## rhombohedral KSc12S16 in R-3m
r²SCAN+rVV10 results
total spin moment: 0.00 μB per formula unit

## monoclinic MgCuO2 in Cm
vdW-DF-cx results
remark: another spin order may be lower
total spin moment: 0.94 μB per formula unit

## K3Ac2Te4I in Cm
r²SCAN+rVV10 results
total spin moment: 0.00 μB per formula unit

## tetragonal Nb5Ni4P4 in I4/m
DFT (r2SCAN) results
total spin moment: 0.00 μB per formula unit

## tetragonal Sr4CaFe2O6S2 in P-4m2
DFT (r2SCAN) results
total spin moment: 0.00 μB per formula unit

## triclinic MgMn2(PO4)2 in P-1
r²SCAN+U results
total spin moment: 0.00 μB per formula unit

## monoclinic Na2CaPbO4 in P2/c
DFT (r2SCAN) results
total spin moment: 0.00 μB per formula unit

## Tl2BaO2 in R-3m
r²SCAN+rVV10 results
total spin moment: 0.00 μB per formula unit

## orthorhombic Pb(HCO2)2 in Fmm2
DFT (r2SCAN) results
total spin moment: 0.00 μB per formula unit

## cubic Gd3Au3As4 in I-43d
PBE+U results
total spin moment: 0.00 μB per formula unit

## monoclinic NdCuSe2 in P21/c
DFT (r2SCAN) results
remark: 4f moments left out
total spin moment: 0.00 μB per formula unit

## MnIn8V7O32 in Fmm2
DFT (r2SCAN) results
remark: the magnetic order is undecided
total spin moment: 2.00 μB per formula unit

## cubic Ti3N4 in Pm-3m
DFT (r2SCAN) results
total spin moment: 0.76 μB per formula unit

## NF3·3HF in P1
r²SCAN+rVV10 results
total spin moment: 0.00 μB per formula unit

## BaAu9Zn3 in C2/m
DFT (r2SCAN) results
total spin moment: 0.00 μB per formula unit

## hexagonal TiInB in P-6m2
DFT (PBEsol) results
total spin moment: 0.00 μB per formula unit